[r²SCAN+rVV10 with HSE06 band edges] face-centered cubic Au(111)/rhombohedral B₆As(0001) contact (remark: this method failed a lab check: a barrier's change between two metals on one substrate): electron injection barrier = 1.68 eV, hole injection barrier = 1.71 eV
[r²SCAN+rVV10 with HSE06 band edges] P4/mmm FePt(001) on I-4 ZnGa2Se4(100) (remark: this method failed a lab check: a barrier's change between two metals on one substrate): electron injection barrier = 1.52 eV, hole injection barrier = 0.91 eV
[r²SCAN with HSE06 band edges] LaPd₅–Cd₂SeTe(001) interface (remark: this method failed its lab check): electron injection barrier = -0.22 eV, hole injection barrier = 1.32 eV
[r²SCAN+rVV10 with HSE06 band edges] fluorite-type PtIn₂(110)/cubic ZnS(110) contact (remark: this method failed a lab check: a barrier's change between two metals on one substrate): electron injection barrier = 1.33 eV, hole injection barrier = 2.07 eV